Simulation summary

Mo1 Se8 W3 [P6̄m2, hexagonal] | HSE06 hybrid DFT | computed band gap 1.44 eV